First-principles data

We ran r²SCAN on magnesium molybdenum selenide (MgMo6Se8) (space group P-1) and found that its cell volume V is 633.3 Å³ and its number of formula units Z is 2.

We ran r²SCAN on Li6Zn3B4O12 (space group P-1) and found that its unit cell volume is 497.5 Å³ and its number of atoms in the cell is 50.